{"compound": "neodymium rhodium phosphide NdRh2P2", "space_group": "P4/nmm, No. 129", "method": "r2SCAN meta-GGA", "plasma energy [eV]": 3.6, "root mean square Fermi speed [×10⁶ m/s]": 0.39, "coupling weighted logarithmic mean phonon energy [meV]": 19, "coupling weighted root mean square phonon energy [meV]": 24, "lambda times mean square phonon energy [meV²]": 330, "phonon energy below which half of lambda lies [meV]": 18}